DFT results

1. MgGe2O5 (P-1): HSE06 hybrid DFT computed band gap 4.63 eV
2. Ba(ClO₃)₂ (Fdd2): r2SCAN meta-GGA (remark: without LO-TO splitting) top optical phonon 1031 cm⁻¹
3. Li(110) (Im3̄m) on top of YFeO₃(100) (Pnma): r2SCAN+rVV10 with HSE06 band edges (remark: this method failed a lab check: a barrier's change between two metals on one substrate) electron barrier 0.791 eV, hole barrier 2.84 eV
4. NiAuSb₂ (P3̄m1): r2SCAN meta-GGA nearest neighbours (Ni–Sb) 2.65 Å, nearest neighbours (Ni–Au) 2.70 Å
5. SiO₂(101) (P4₁2₁2)/BiO₂(100) (C2/c) interface: r2SCAN+rVV10 shortest distance across 1.60 Å
6. Sr₂InTaO₆ (I4/m), v_Sr, growth conditions giving the lowest defect formation energy: r2SCAN with HSE06 band edges (remark: The perfect crystal gains by a distortion that a defect or a carrier set off in another calculation, so it is probably unstable at 0 K, and these numbers are for the undistorted form) formation energy with Fermi level at valence band top (charge +3) 1.26 eV, formation energy with Fermi level at valence band top (charge +2) 2.02 eV, formation energy with Fermi level at valence band top (charge +1) 3.08 eV, formation energy with Fermi level at valence band top (charge 0) 4.31 eV, formation energy with Fermi level at valence band top (charge -1) 4.66 eV, formation energy with Fermi level at valence band top (charge -2) 5.93 eV
7. La2ZnAs4 (I-4m2): r2SCAN meta-GGA field gradient Vzz (La) -6.30 ×10²¹ V/m², field gradient's asymmetry (La) 0.87, quadrupole coupling size (La) 31.4 MHz, highest NQR line (La) 6.18 MHz, field gradient Vzz (Zn) -0.11 ×10²¹ V/m², field gradient's asymmetry (Zn) 0.00
8. YTeI (Pmmn): r2SCAN+rVV10 elastic constant (C44) 9.8 GPa, elastic constant (C55) 8.1 GPa, elastic constant (C66) 16.2 GPa
9. Y5Zn (C2/m): r2SCAN meta-GGA elastic constant (C46) -4.1 GPa
10. MnAmSe₃ (Cmcm): r2SCAN meta-GGA sizes of spin moments (with spin-orbit coupling, Mn) 3.92 μB, sizes of spin moments (with spin-orbit coupling, Am) 5.92 μB, sizes of spin moments (with spin-orbit coupling, Se) 0.16 μB, net spin moment (with spin-orbit coupling) 9.87 μB per formula unit
11. CuZnPu2O8 (Cmmm): r2SCAN meta-GGA energy above hull 70 meV/atom, cohesive energy 5.01 eV/atom, density 8.50 g/cm³, formation energy with spin-orbit coupling -2.204 eV/atom
12. MnRuAs₂ (Pmn2₁): r2SCAN meta-GGA mean Bader charge (Mn) 0.87 e, mean Bader charge (Ru) -0.05 e, mean Bader charge (As) -0.41 e